DFT results

When the 119Sn Mössbauer spectrum of Hg2SnGeAs4 in I-4 is calculated with r2SCAN+rVV10, the Sn Mössbauer shift δ (w.r.t. CaSnO3 or SnO2) is 1.88 mm/s, the tin quadrupole splitting Δ is 0.04 mm/s and the electric field gradient asymmetry η at the tin nucleus is 0.00.
We ran r2SCAN+rVV10 on MgSiS3 in P21/m and found that its band gap pressure coefficient is 29.3 meV/GPa, its theoretical band-gap deformation potential dE_g/d ln V is -0.64 eV, its theoretical rate of change of the minimum vertical gap with the natural logarithm of volume is 0.19 eV and its incompressibility K is 21.7 GPa.
When intermetallic CaLaAu2Zn2 in P-3m1, trigonal is calculated with r²SCAN, the interband part of Im ε(ω) at a photon energy of 3 eV is 6.6 and the interband part of Im ε(ω) at a photon energy of 5 eV is 7.3.
We ran r²SCAN on MgAg5SbO6 in P-31c, trigonal and found that its Ag-projected mean phonon frequency is 112 cm^-1, its Mg-projected mean phonon frequency is 296 cm^-1, its Sb-projected mean phonon frequency is 223 cm^-1 and its O-projected mean phonon frequency is 426 cm^-1.
When glassy Hf0.88Ba0.12O0.92N0.64 is calculated with r2SCAN+rVV10 (remark: a learned potential made the glass), the density ρ is 9.20 g cm⁻³.
We ran BSE on r2SCAN on phosphoryl fluoride in P-3m1, trigonal and found that its O K-edge XLD is 6.53 Mb and its energy of the first O K-edge peak below the conduction band minimum (BSE) is 4.1 eV.
When n-type conduction in Ba2SrCaTe4 (barium strontium calcium telluride) in P2/m, monoclinic is calculated with r2SCAN + SOC, the Seebeck coefficient at 900 K and a carrier concentration of 1e+18 cm⁻³ is -633 μV/K, the Seebeck coefficient at 900 K and a carrier concentration of 1e+19 cm⁻³ is -435 μV/K, the Seebeck coefficient at 900 K and a carrier concentration of 1e+20 cm⁻³ is -243 μV/K and the Seebeck coefficient at 900 K and a carrier concentration of 1e+21 cm⁻³ is -88 μV/K.
We ran r²SCAN on SrGaGe (strontium gallium germanide) in Imm2, orthorhombic and found that its formation enthalpy is -0.61 eV/atom.